Compound, Space group, Functional, Result
C4H6O4, P21/c, rVV10, volume of the conventional unit cell 255.0 Å³; number of formula units Z 2
Mg3CdHgSeTe4, Cm, DFT (LDA), volume of the conventional unit cell 639.4 Å³; number of atoms in the cell 20; volume per atom 31.97 Å³
InS (indium monosulfide), Pnnm, DFT-r2SCAN, volume of the conventional unit cell 198.8 Å³; number of atoms in the cell 8
MgCd3Te4, I-42m, DFT-HSE06, volume of the conventional unit cell 558.4 Å³; number of formula units Z 2; volume per atom 34.90 Å³
SrEr2Se4, Pnma, r2SCAN+rVV10, volume of the conventional unit cell (28 atoms) 751.0 Å³; volume per atom 26.82 Å³
GaB2N2As, P3m1, BEEF-vdW, volume of the conventional unit cell (Z = 2) 150.7 Å³
sphalerite-type cadmium telluride, -, revTPSS, volume of the conventional unit cell (8 atoms) 282.1 Å³; volume per atom 35.26 Å³
RuCu11, C2/m, DFT-PBEsol, volume of the conventional unit cell 277.2 Å³; number of atoms in the cell 24
Pb4B5P5O24, C2, DFT-r2SCAN, volume of the conventional unit cell 942.4 Å³; number of atoms in the cell 76
rocksalt cadmium(II) oxide, -, optB88-vdW, volume of the conventional unit cell (Z = 4) 107.8 Å³
ZnNi2O4, Fd-3m, DFT-PBEsol, volume of the conventional unit cell 541.7 Å³; number of atoms in the cell 56
Li2Pd3B, P4332, DFT-HSE06, volume of the conventional unit cell (Z = 4) 310.3 Å³; volume per atom 12.93 Å³
Pd2InHf, P4/mmm, HISS, volume of the conventional unit cell 72.23 Å³; number of atoms in the cell 4
SnCSi2Te8, P3m1, DFT-PBEsol, volume of the conventional unit cell 634.0 Å³; number of atoms in the cell 12
Mo3B4, Immm, DFT-HSE06, volume of the conventional unit cell (14 atoms) 132.5 Å³; volume per atom 9.467 Å³
ordered CoSn0.25Si1.75, P-43m, GFN1-xTB (tight binding), volume of the conventional unit cell 167.2 Å³; number of atoms in the cell 12
Au2NiSn3, R-3c, DFT-PBEsol, "volume of the conventional unit cell (hexagonal axes, Z = 6) 737.4 Å³; volume per atom 20.48 Å³"
CsH3PO3F, P21/c, r2SCAN+rVV10, volume of the conventional unit cell (36 atoms) 480.2 Å³
Al4Sb3P, P-43m, PET-OMAD-S (machine-learned potential), volume of the conventional unit cell 213.4 Å³; number of formula units Z 1; volume per atom 26.68 Å³
tetragonal GeS2, I-42d, MACE-MPA-0 (machine-learned potential), volume of the conventional unit cell 304.1 Å³; number of formula units Z 4
Mn6CoIr, Amm2, DFT-r2SCAN, volume of the conventional unit cell 217.6 Å³; number of formula units Z 2
HgO (mercury oxide), P3221, vdW-DF-C09, volume of the conventional unit cell (Z = 3) 86.55 Å³
Ti3NiIr2Ga2Al, Amm2, DFT-r2SCAN, volume of the conventional unit cell 262.6 Å³; number of atoms in the cell 18; volume per atom 14.59 Å³
Ag2ZnGeTe4, I-4, optPBE-vdW, volume of the conventional unit cell 510.5 Å³; number of atoms in the cell 16
HfAl4C5, R-3m, DFT-r2SCAN, "volume of the conventional unit cell (hexagonal axes, 30 atoms) 306.9 Å³; volume per atom 10.23 Å³"
fluorite-type LuH2, Fm-3m, PET-MAD-S 1.6 (machine-learned potential), volume of the conventional unit cell (12 atoms) 123.4 Å³
C7H10NO5P, P-1, rVV10, volume of the conventional unit cell (Z = 2) 435.2 Å³
zircon-type yttrium orthovanadate, -, r2SCAN0, volume of the conventional unit cell (Z = 4) 314.2 Å³
Ni5Zn, C2/m, DFT-r2SCAN, volume of the conventional unit cell (12 atoms) 130.2 Å³
Cu3AgCd2Si2S8, C2, DFT-r2SCAN, volume of the conventional unit cell (Z = 2) 633.8 Å³
NbSiC2, P3m1, DFT-r2SCAN, volume of the conventional unit cell (16 atoms) 196.5 Å³; volume per atom 12.28 Å³
hexagonal nickel monosulfide, -, DFT-PBEsol, volume of the conventional unit cell 50.97 Å³; number of atoms in the cell 4